Calculated properties

1. NaBa7Nb4V4O24 [Cm]: HSE total magnetic moment per formula unit 3.00 μB
2. ErIr3B2 [P6/mmm]: r²SCAN (remark: 4f moments left out) total magnetic moment per formula unit 0.00 μB
3. BaRh2 [Fd-3m]: r²SCAN total magnetic moment per formula unit 0.52 μB
4. Sr3WP4 [P63]: r²SCAN total magnetic moment per formula unit 0.00 μB
5. FeRh2Al3 [P-3m1]: r²SCAN total magnetic moment per formula unit 0.00 μB
6. NaBaAlWO6 [P1]: r²SCAN total magnetic moment per formula unit 0.00 μB
7. NiPt3O6 [Cmmm]: r2SCAN+U total magnetic moment per formula unit 0.00 μB
8. NaMgNdHg [F-43m]: GGA-PBE (remark: not the ground state) total magnetic moment per formula unit 4.11 μB